Formula, Space group, Theory, Remark, Result
orthorhombic Nb₂WMoSe₈, "Imm2, orthorhombic", rev-vdW-DF2, -, conventional cell volume (24 atoms) 509.6 Å³; volume per atom 21.23 Å³
triclinic H₁₂CuGeN₂O₆, "P1̄, triclinic", SevenNet-0+D3(BJ) (machine-learned potential), doubtful: it relaxed to a cell whose proportions differ from the given one's by over 8%, unit cell volume (Z = 1) 154.5 Å³; volume per atom 7.021 Å³